Computed values

At the r²SCAN+U level, PrCrO4 [I41/amd] shows a Néel temperature excluding 4f moments of 24 K, a mean-field transition temperature TMF without 4f moments of 35 K, a Curie-Weiss temperature ΘCW (4f moments not included) of -45 K, an energy width of the spin-wave spectrum of 18 meV and a maximum magnon velocity of 7.9 km/s.